Calculated properties

SrZnPH [P4/nmm, no. 129] was studied in r2SCAN meta-GGA, where its energy offset between the first and second valence bands equals 0.00 eV. Sn (100) in contact with Li<sub>2</sub>O (111) was studied in r²SCAN+rVV10 (remark: this method failed a lab check: a work of adhesion's change between two substrates), where its work of separation equals 0.41 J m⁻², its work of adhesion (limited to the metal's work of cohesion) equals 0.41 J m⁻² and its θ<sub>c</sub> equals 108 degrees. Within DFT (PBEsol), PbSiGe<sub>6</sub> [I-4, no. 82] (-2.25% biaxial strain in the (110) plane) is found to have a D(E) averaged from about 0.2 eV below to about 0.2 eV above E<sub>F</sub> of 0.038 states/eV per atom, an E<sub>strained</sub> − E<sub>unstrained</sub> of 10.83 meV atom⁻¹ and an average in-plane stress (tensile positive) of -3.198 GPa. Sc<sub>2</sub>Co<sub>2</sub>Sn<sub>2</sub>C [C2/m, no. 12] was studied in r2SCAN meta-GGA, where its (ρλ)_max (worst transport axis) equals 34.8 ×10⁻¹⁶ Ω m². Within r²SCAN+U+rVV10, Na<sub>2</sub>TlVCl<sub>6</sub> [P1, no. 1] is found to have an atomic volume of 25.4 Å^3/atom. ordered Sn<sub>0.25</sub>Ge<sub>0.25</sub>Si<sub>0.5</sub>O<sub>2</sub> [Pm, no. 6] (on the lattice of TiGeSi2O8) was studied in mTASK, where its harmonic mean of the directional hole effective masses equals 1.331 mₑ. Within MACE-MPA-0 (machine-learned potential), tricopper silicide [P4/mmm, no. 123] is found to have an atomic volume of 12.2 Å^3/atom. Within r²SCAN+rVV10, Ca<sub>2</sub>SbF [Cmce, no. 64] is found to have a hole effective mass along the a axis of 0.25 mₑ, a hole effective mass along c of 0.37 mₑ and an effective mass of holes in the b direction of 0.95 mₑ. Within r2SCAN meta-GGA, Li<sub>4</sub>PmHo<sub>3</sub>Se<sub>8</sub> [R-3m, no. 166] is found to have an electron band mass of 0.49 mₑ. Ag2SnSiS4 [Pmn21] was studied in r2SCAN meta-GGA (remark: signs depend on the cell's orientation), where its electro-optic tensor element r<sub>51</sub> equals 4.62 pm/V, its electro-optic tensor element r<sub>13</sub> equals 1.53 pm/V, its electro-optic tensor element r<sub>42</sub> equals 1.46 pm/V, its electro-optic tensor element r<sub>23</sub> equals 0.80 pm/V and its electro-optic tensor element r<sub>33</sub> equals -0.22 pm/V. Within DFT (PBEsol), Pb<sub>2</sub>CdSnTe<sub>4</sub> [R3m, no. 160] is found to have an atomic volume of 31.2 Å^3/atom. Within r²SCAN+rVV10, In<sub>5</sub>Bi<sub>3</sub> [I4/mcm, no. 140] is found to have an orbital-resolved DOS at E<sub>F</sub> for In 5s (eV⁻¹ per In atom) of 0.14, an orbital-resolved DOS at E<sub>F</sub> for In 5p (eV⁻¹ per In atom) of 0.20, an orbital-resolved DOS at E<sub>F</sub> for Bi 6s (eV⁻¹ per Bi atom) of 0.024 and an orbital-resolved DOS at E<sub>F</sub> for Bi 6p (eV⁻¹ per Bi atom) of 0.67. Within r2SCAN meta-GGA, CaScSn<sub>2</sub> [Amm2, no. 38] is found to have an orbital-resolved DOS at E<sub>F</sub> for Ca 3d (eV⁻¹ per Ca atom) of 0.49, an orbital-resolved DOS at E<sub>F</sub> for Sc 3d (eV⁻¹ per Sc atom) of 1.33, an orbital-resolved DOS at E<sub>F</sub> for Sn 5s (eV⁻¹ per Sn atom) of 0.015 and an orbital-resolved DOS at E<sub>F</sub> for Sn 5p (eV⁻¹ per Sn atom) of 0.36. Within r2SCAN meta-GGA, moganite-type AlPO4 [P2/c] (at 600 K) is found to have a frequency at 50% cumulative lattice thermal conductivity for 100 nm grains of 69 cm^-1. 6H-Ba<sub>3</sub>InIr<sub>2</sub>O<sub>9</sub> was studied in r2SCAN meta-GGA, where its formation energy from the elements equals -1.99 eV/atom. Within DFT (PBEsol), CdZnGeSe<sub>4</sub> [I-4, no. 82] (+2.4% uniaxial strain along [100], other dimensions held) is found to have a lowest optical phonon frequency at Γ (imaginary shown as negative) of 62.45 cm^-1. Ca<sub>3</sub>TiTa<sub>3</sub>N<sub>8</sub> [R-3m, no. 166] was studied in r2SCAN meta-GGA, where its zz component of the Ca electric-field-gradient tensor in its principal axis system equals -3.51 ×10²¹ V/m², its η of the EFG at Ca equals 0.18, its magnitude of the Ca quadrupole coupling constant equals 3.46 MHz, its highest pure quadrupole resonance frequency of calcium equals 0.739 MHz, its zz component of the Ti electric-field-gradient tensor in its principal axis system equals -0.02 ×10²¹ V/m² and its zz component of the Ta electric-field-gradient tensor in its principal axis system equals 11.4 ×10²¹ V/m². Within HSE06 hybrid DFT, InSiCN [P3m1] is found to have a calculated direct band gap of 2.724 eV and a harmonic mean of the directional hole effective masses of 0.558 mₑ. HgFe(SCN)4 [I-4] was studied in r2SCAN meta-GGA, where its magnitude of the N quadrupole coupling constant equals 1.58 MHz, its highest pure quadrupole resonance frequency of nitrogen equals 1.43 MHz, its zz component of the S electric-field-gradient tensor in its principal axis system equals 19.2 ×10²¹ V/m², its η of the EFG at S equals 0.73, its magnitude of the S quadrupole coupling constant equals 32.3 MHz and its highest pure quadrupole resonance frequency of sulfur equals 17.5 MHz. C<sub>9</sub>H<sub>10</sub>ClN<sub>3</sub>O [P-1, no. 2] was studied in HSE06 hybrid DFT, where its calculated energy band gap equals 4.31 eV. Ta<sub>4</sub>AlC<sub>3</sub> [P6<sub>3</sub>/mmc, no. 194] was studied in PBE0, where its formation energy from the elements equals -0.64 eV/atom. CoTe2 [P-3m1] was studied in r²SCAN+rVV10 (remark: without LO-TO splitting), where its maximum zone-center phonon frequency (no LO-TO splitting) equals 226 cm^-1. Within r²SCAN + spin-orbit coupling, conduction electrons in melilite-type Ca<sub>2</sub>ZnGe<sub>2</sub>O<sub>7</sub> is found to have a thermopower S with 1e+18 carriers/cm³ at 300 K of -382 μV/K, a thermopower S with 1e+19 carriers/cm³ at 300 K of -193 μV/K and a thermopower S with 1e+20 carriers/cm³ at 300 K of -58 μV/K. I-42m Cu<sub>2</sub>HgGeS<sub>4</sub> (001) deposited on I4<sub>1</sub>/a CaZnF<sub>4</sub> (001) was studied in r²SCAN+rVV10, where its work of separation equals 0.57 J m⁻², its shortest film–substrate distance equals 2.31 Å and its interface dipole potential step ΔV equals 0.13 eV. Ba<sub>5</sub>Sr<sub>4</sub>Ca<sub>3</sub> [P-1, no. 2] was studied in r2SCAN meta-GGA, where its elastic stiffness constant C<sub>45</sub> equals -2.7 GPa, its elastic stiffness constant C<sub>46</sub> equals 0.5 GPa and its elastic stiffness constant C<sub>56</sub> equals -0.4 GPa. The (010) surface of BaZnInGa2 [Imm2] (11.3 Å film) was studied in HSE06 hybrid DFT, where its calculated energy band gap equals 0.00 eV. Within HSE06 hybrid DFT, interstitial Bi in alpha-Bi2O3 [P21/c] is found to have a trap level E<sub>t</sub> − E<sub>v</sub> (3+/2+) of 1.97 eV, a trap depth E<sub>c</sub> − E<sub>t</sub> (3+/2+) of 1.40 eV, a trap level E<sub>t</sub> − E<sub>v</sub> (2+/+) of 2.01 eV, a trap depth E<sub>c</sub> − E<sub>t</sub> (2+/+) of 1.36 eV, a trap level E<sub>t</sub> − E<sub>v</sub> (+/-) of 2.31 eV and a trap depth E<sub>c</sub> − E<sub>t</sub> (+/-) of 1.06 eV. Ba<sub>2</sub>H<sub>2</sub>Se [P-3m1, no. 164] (at 300 K) was studied in r²SCAN+rVV10, where its cubic anharmonic force as a percentage of the harmonic force at classical thermal displacements equals 22, its four-phonon scattering as a percentage of all scattering of heat-carrying phonons equals 9 and its percentage of κ<sub>lat</sub> carried by phonon coherences equals 1. a-GeTeSe (atomic ratio Ge:Te:Se = 22:46:32) was studied in r²SCAN+rVV10 (remark: a learned potential made the glass; this method failed its lab check; its conductivities tend to be low), where its k<sub>AF</sub> (T = 600 K) equals 0.128 W/m·K. Within r²SCAN + spin-orbit coupling, MgMnIr2 [P4/mmm] is found to have an orbital moment of Mn for c-axis magnetisation of 0.070 μB, an orbital moment of Ir for c-axis magnetisation of -0.033 μB and a m<sub>L</sub>(Mn) with spins along the a direction of 0.075 μB. F-43m ZnTe (110) deposited on R-3m NaScO<sub>2</sub> (10-14) was studied in r²SCAN+rVV10, where its work of separation equals 0.341 J m⁻², its shortest film–substrate distance equals 1.96 Å and its interface dipole potential step ΔV equals 1.09 eV. Within r2SCAN meta-GGA, Cu<sub>3</sub>CoCr<sub>8</sub>Se<sub>16</sub> [P-4m2, no. 115] is found to have a nearest-neighbour Co–Se distance of 2.38 Å, a nearest-neighbour Cu–Se distance of 2.38 Å and a nearest-neighbour Cr–Se distance of 2.51 Å.